monoclinic YSc<sub>2</sub>In<sub>3</sub>Se<sub>6</sub> [C2/m]; r²SCAN+rVV10; square root of the a-axis mean-square displacement of Y at 298 K 0.093 angstrom; b-axis RMS displacement of Y at 298 K 0.096 angstrom; Y c-axis RMS displacement at 298 K 0.116 angstrom; square root of the a-axis mean-square displacement of Sc at 298 K 0.096 angstrom; b-axis RMS displacement of Sc at 298 K 0.097 angstrom; Sc c-axis RMS displacement at 298 K 0.112 angstrom